Q: What does r²SCAN shifted to the HSE06 gap give for Ra3Y4O9 [R32]?
A: The ordinary refractive index at 589 nm is 1.98 and the refractive index at 589 nm for light polarized along c is 2.03.

Task: estimate the r²SCAN+rVV10 shifted to the HSE06 gap result for RbKP3 [Fmmm].
Answer: index of refraction for a-polarized light (589 nm) 3.13, refractive index at 589 nm for light polarized along b 2.25 and refractive index at 589 nm for light polarized along c 3.80

Task: estimate the r²SCAN+rVV10 shifted to the HSE06 gap result for LaMnInTe₃ [No. 62].
Answer: index of refraction for a-polarized light (589 nm) 4.14, refractive index at 589 nm for light polarized along b 4.38 and refractive index at 589 nm for light polarized along c 4.03

Task: estimate the r²SCAN+rVV10 shifted to the HSE06 gap result for RbBeP [No. 12].
Answer: refractive index at 589 nm at 31° to the c axis 2.16, refractive index at 589 nm for light polarized at 47° to a 2.59 and refractive index at 589 nm for light polarized along b 2.78

Task: estimate the r²SCAN shifted to the HSE06 gap result for SmCu2O4 [C2/c].
Answer: refractive index at 589 nm at 62° to the c axis 3.07, refractive index at 589 nm for light polarized at 18° to a 3.53 and refractive index at 589 nm for light polarized along b 4.15

Task: estimate the r²SCAN shifted to the HSE06 gap result for InF3 [R-3c].
Answer: ordinary refractive index at 589 nm 1.47 and refractive index at 589 nm for light polarized along c 1.48
In the lab, it shows a refractive index of 1.449 (at 589 nm, in the basal plane) and a refractive index of 1.43 (at 589 nm, along c).

Task: estimate the r²SCAN shifted to the HSE06 gap result for LiYb₂Cl₅ [No. 15].
Answer: index of refraction for 589 nm light polarized perpendicular to the bc-plane 1.85, refractive index at 589 nm for light polarized along b 1.86 and refractive index at 589 nm for light polarized along c 1.87

Q: What does r²SCAN shifted to the HSE06 gap give for RbAgTcF₆ [No. 163]?
A: The ordinary refractive index at 589 nm is 1.64 and the refractive index at 589 nm for light polarized along c is 1.63.

Task: estimate the r²SCAN shifted to the HSE06 gap result for V₄Co₅As₅ [No. 82].
Answer: ordinary refractive index at 589 nm 5.97 and refractive index at 589 nm for light polarized along c 5.85

Q: What does r²SCAN+rVV10 shifted to the HSE06 gap give for NaInBr₃ [No. 146]?
A: The ordinary refractive index at 589 nm is 2.13 and the refractive index at 589 nm for light polarized along c is 2.14.

Q: What does r²SCAN shifted to the HSE06 gap give for Er₃NiGaS₇ [No. 173]?
A: The ordinary refractive index at 589 nm is 2.60 and the refractive index at 589 nm for light polarized along c is 2.68.

Q: What does r²SCAN+U+rVV10 shifted to the HSE06 gap give for Sn2VF8 [C2/m]?
A: The refractive index at 589 nm at 35° to the c axis is 1.78, the refractive index at 589 nm for light polarized at 15° to a is 1.84 and the refractive index at 589 nm for light polarized along b is 1.85.